First-principles data

* Ag<sub>2</sub>Te<sub>4</sub>O<sub>11</sub> (P-1): an optimally tuned hybrid (PBE-based, with a spin-orbit correction) calculated energy difference ΔE<sub>g</sub> between the smallest direct and fundamental band gaps using the optimally tuned (OT) hybrid 0.13 eV
* InSn<sub>2</sub>Br<sub>5</sub> (I4/mcm): r²SCAN+rVV10 (remark: has imaginary modes; without LO-TO splitting) highest optical phonon frequency at Γ 174 cm^-1
* La<sub>12</sub>Fe<sub>2</sub>In<sub>3</sub> (I4/mmm): DFT-r2SCAN highest spin moment in any atom-centred sphere 2.62 μ_B
* Fe<sub>0.68</sub>Co<sub>0.11</sub>B<sub>0.21</sub> metallic glass: DFT-r2SCAN (remark: a learned potential made the glass) harmonic heat capacity at 500 K 0.502 kJ/(kg K), harmonic heat capacity at 600 K 0.511 kJ/(kg K)
* Fe<sub>5</sub>IrSi<sub>2</sub> (P-4m2): DFT-r2SCAN real relative permittivity (n² − k²) at 633 nm 2.0, dielectric loss factor ε″ at 633 nm wavelength 26
* Tc8N (P-3m1): DFT-r2SCAN heat of formation -0.08 eV atom⁻¹
* NaGaSi (P6<sub>3</sub>/mmc): DFT-r2SCAN heat of formation -0.14 eV atom⁻¹
* CaMgPt<sub>2</sub>Ga<sub>4</sub> (Amm2): DFT-r2SCAN ħω_p (intraband, unscreened) 5.31 eV, lowest principal unscreened plasma frequency 4.53 eV, lowest volume plasmon energy E<sub>p</sub> 14.21 eV, Q<sub>LSP</sub> (−ε′/ε″) at 633 nm 0.35, solar absorptance of an opaque sample 36 %, fraction of daylight transmitted by a 10-nm-thick film 28 %
* SnS<sub>2</sub> (stannic sulfide) (R-3m), (0001) in-plane biaxial strain of +0.8%: HSE06+D3(BJ) lowest zone-center optical phonon frequency (negative if imaginary) 28.28 cm^-1
* Rh<sub>8</sub>SbTe<sub>2</sub> (Immm): DFT-r2SCAN V<sub>zz</sub> at the Sb nucleus -1.29 ×10²¹ V/m², asymmetry parameter η of the Sb EFG tensor 0.61, magnitude of C<sub>Q</sub>(Sb) 16.9 MHz, highest nuclear quadrupole resonance frequency of antimony 4.76 MHz, V<sub>zz</sub> at the Te nucleus 6.95 ×10²¹ V/m², asymmetry parameter η of the Te EFG tensor 0.30
* SrZrF<sub>6</sub> (strontium hexafluorozirconate) (Cmme), (111) surface plane: DFT-r2SCAN surface energy γ 0.56 J m⁻²
* CrNi<sub>14</sub>Al (P4/mmm): DFT-r2SCAN occupation n_3d per Cr atom 5.0, Cr 3d-band center vs. E<sub>F</sub> (occupied states) -2.60 eV, occupation n_3d per Ni atom 8.8, Ni 3d-band center vs. E<sub>F</sub> (occupied states) -2.28 eV, occupation n_3p per Al atom 2.6, Al 3p-band center vs. E<sub>F</sub> (occupied states) -4.40 eV
* Zn<sub>3</sub>Ga<sub>2</sub>Se<sub>6</sub> (R3): DFT-r2SCAN electron polaron coupling constant α 0.487, electron polaron binding energy 14 meV, conduction-band polaron mass 0.19 m0, α<sub>h</sub> 1.29, binding energy of the hole polaron 36 meV, effective mass of the hole polaron 1.2 m0
* CaLaRu<sub>2</sub>Ge<sub>2</sub> (P4mm): DFT-r2SCAN volume-normalised absorption cross-section of a small spherical particle in water over 400–700 nm 16 μm²/μm³, volume-normalised absorption cross-section of a small spherical particle in water over 700–1350 nm 4.5 μm²/μm³
* LiSrTa<sub>2</sub>O<sub>6</sub>(OH) (Ama2): DFT-r2SCAN calculated band gap 2.93 eV
* Ce2SBr2 (R-3m): DFT-HSE06 calculated band gap 0.00 eV